1. V2P (Pnma), (001) surface, ending in V over P: DFT (r2SCAN) azimuthally averaged tensile surface stress 1.2 N/m
2. (111) CuMnVO4 surface (Cmcm), terminated by a half layer of Mn, with O beneath: r²SCAN+U azimuthally averaged tensile surface stress -0.7 N/m
3. (111) CrIr3 surface (Pm-3m), CrIr3-terminated, with CrIr3 beneath: DFT (r2SCAN) azimuthally averaged tensile surface stress 2.4 N/m
4. (130) Ti2NbP surface (Cmcm), P-terminated, with Nb beneath: DFT (r2SCAN) azimuthally averaged tensile surface stress 2.9 N/m